Simulation summary

HSE06+D3(BJ) gives NbV3O10 [Pm] (remark: doubtful: the cell and its end members may not have kept one structure) a ΔE$_{mix}$ vs. Pmmn V$_2$O$_5$ and Pmmn Nb$_2$O$_5$ of 20.31 meV per atom.